- Ru9Pt (P-6m2), +5.4% shear strain between [1-100] and [11-20]: MACE-MPA-0 (machine-learned potential) energy relative to the unstrained cell 27.45 meV/atom, shear stress 11.36 GPa
- Sr3Au2Zn (Pnma): DFT (r2SCAN) formation energy -0.62 eV/atom
- Sc6Fe (Pnma): DFT (r2SCAN) electrons per atom (filled shells, Sc 3d) 1.9, band centre from the Fermi level (filled shells, Sc 3d) -1.23 eV, electrons per atom (filled shells, Fe 3d) 7.1, band centre from the Fermi level (filled shells, Fe 3d) -1.73 eV
- orthorhombic KAs (001)/orthorhombic YF3 (010) junction: r2SCAN+rVV10 with HSE06 band edges valence offset (film less substrate) 7.91 eV, conduction offset (film less substrate) -1.06 eV